Simulation summary

rhombohedral Fe5 Ni3 in #155 was studied in PET-OMat-S (machine-learned potential), where its cell volume (hexagonal axes, Z = 3) equals 277.9 Å³.

Within r²SCAN, orthorhombic Co1 Ni3 Te8 in #51 is found to have a cell volume V (Z = 2) of 600.2 Å³.

orthorhombic Cu1 O6 Sr2 Tl2 in #64 was studied in MACE-MPA-0 (machine-learned potential), where its volume of the conventional unit cell equals 664.7 Å³ and its number of formula units Z equals 4.

trigonal Co1 Fe2 in #164 was studied in MEAM (force field), where its unit cell volume (Z = 2) equals 69.87 Å³.

Within GGA-PBEsol, tetragonal C3 Hf2 Ta2 in #139 is found to have a volume of the unit cell (Z = 2) of 181.5 Å³.

cryolite-type Na3LuF6 was studied in PET-MAD-S 1.6 (machine-learned potential), where its unit-cell volume equals 270.1 Å³ and its number of atoms in the cell equals 20.

Within MACE-MPA-0 (machine-learned potential), InAlN2 in R-3m is found to have a unit cell volume (hexagonal axes) of 128.7 Å³ and a number of formula units Z of 3.

Within r²SCAN, Cs3RbZn2Ge2 in Pm is found to have a unit cell volume of 301.8 Å³ and a number of atoms in the cell of 8.